Calculated properties

According to PBEsol+DMFT, Ti₂FeCo₂ (Immm, No. 71) has a largest lasting moment of a d shell in the paramagnet of 1.063 μB, a largest instantaneous moment of a d shell of 2.014 μB and a mass enhancement of the quasiparticles of 1.905.